First-principles data

formula; space group; method; remark; Wiedemann–Franz electronic thermal conductivity at 300 K [W/(m·K)]; B/G; longitudinal sound velocity vL [km/s]; transverse sound velocity [km/s]; average sound velocity [km/s]; Debye temp. [K]; minimum phonon thermal conductivity [W/(m·K)]
CaRuCuGe2; I-4m2, no. 119; r²SCAN; metallic, and in good metals electrons carry most of the heat; 24; 2.10; 4.93; 2.66; 2.97; 340; 0.84
Pt7Al; Fm-3m; r²SCAN; metallic, and in good metals electrons carry most of the heat; 41; 3.85; 4.25; 1.87; 2.11; 254; 0.73
Ba2AgO4; I4/mmm, no. 139; r²SCAN; metallic, and in good metals electrons carry most of the heat; 26; 2.05; 5.04; 2.74; 3.06; 360; 0.92
Sc2ZnAl3; R-3m, no. 166; r²SCAN; metallic, and in good metals electrons carry most of the heat; 39; 1.28; 7.17; 4.44; 4.90; 561; 1.3